- Ba3Al2Sn2 (space group Immm): Meep, on r2SCAN+rVV10 extinction ratio of the wire grid at 248 nm 19.1 dB, transmittance of the wire-grid polariser at a wavelength of 248 nm 43 %